Calculated properties

SiO₂(100) (I4̄2d)/tetragonal InGaP₂(100) [zincblende (110)]
functional: r2SCAN+rVV10 with HSE06 band edges
valence-band edge of SiO₂ above that of InGaP₂: -3.85 eV
conduction-band edge of SiO₂ above that of InGaP₂: 2.20 eV

ordered In₀.₅Ga₀.₅Sb (010) in Pmc2₁, slab thickness = 7.7 Å
functional: r²SCAN
conduction band minimum below the vacuum level: 4.0 eV

beryllium substituted for gallium or indium at the interface between In₀.₅Ga₀.₅As and the InP(001) substrate, 2D concentration of 0.72×10¹⁴ atoms per cm²
functional: r²SCAN
dopant energy at the interface relative to that in bulk InP: -0.17 eV
dopant energy at the interface relative to that in bulk In₀.₅Ga₀.₅As: 0.00 eV

Na₂YMnO₄ in C2/c
functional: r2SCAN+U
electron effective mass me* along the b direction: 4.2 mₑ
electron effective mass at 21° from the normal to the bc plane: 8.3 mₑ
electron mass 21° off the c-axis: 47 mₑ